Formula & Symmetry & Theory & Ge atomic magnetic moment μ(Ge) [μB] \\
\hline
La$_5$Ge$_3$ & P6$_3$/mcm & r2SCAN & -0.04 \\